{"formula": "Pr₄MgCo", "sg": "F-43m", "xc": "r²SCAN", "remark": "4f moments left out", "log-log slope of magnetic moment versus volume": 7.66, "hydrostatic bulk modulus [GPa]": 38.0}
{"formula": "MgCoSn", "sg": "Pnma", "xc": "r²SCAN", "log-log slope of magnetic moment versus volume": 2.84, "hydrostatic bulk modulus [GPa]": 69.2}
{"formula": "La₃CoRu", "sg": "P2₁/m", "xc": "r²SCAN", "log-log slope of magnetic moment versus volume": 1.07, "hydrostatic bulk modulus [GPa]": 47.8}
{"formula": "Ta₃Mn₂Fe", "sg": "P4/mmm", "xc": "r²SCAN", "log-log slope of magnetic moment versus volume": 2.39, "hydrostatic bulk modulus [GPa]": 240}
{"formula": "1T-LiVS₂", "xc": "r²SCAN", "log-log slope of magnetic moment versus volume": 0.36, "hydrostatic bulk modulus [GPa]": 61.0}
{"formula": "Sr₃AgPtO₆", "sg": "R-3c", "xc": "r²SCAN", "log-log slope of magnetic moment versus volume": 0.60, "hydrostatic bulk modulus [GPa]": 110}
{"formula": "Ba₂ScInO₆", "sg": "Fm-3m", "xc": "r²SCAN", "log-log slope of magnetic moment versus volume": 0.25, "hydrostatic bulk modulus [GPa]": 120}
{"formula": "Ta₂Co₃Ge", "sg": "P6₃/mmc", "xc": "r²SCAN", "log-log slope of magnetic moment versus volume": 10.7, "hydrostatic bulk modulus [GPa]": 218}
{"formula": "Zr₃Co₂NiAl₃", "sg": "P-62m", "xc": "r²SCAN", "log-log slope of magnetic moment versus volume": 2.97, "hydrostatic bulk modulus [GPa]": 143}
{"formula": "Na₁₅Pb₄", "sg": "I-43d", "xc": "r²SCAN", "log-log slope of magnetic moment versus volume": 2.38, "hydrostatic bulk modulus [GPa]": 14.6}
{"formula": "Mn₃Pd₁₂Bi", "sg": "P4/mmm", "xc": "r²SCAN", "log-log slope of magnetic moment versus volume": 0.17, "hydrostatic bulk modulus [GPa]": 157}
{"formula": "Ca₂FePtO₆", "sg": "C2/m", "xc": "r2SCAN+U", "log-log slope of magnetic moment versus volume": 0.57, "hydrostatic bulk modulus [GPa]": 171}